Compound, Symmetry, Theory, Average volume per atom [A^3/atom]
BiScTe3, P2/m, rev-vdW-DF2, 32.4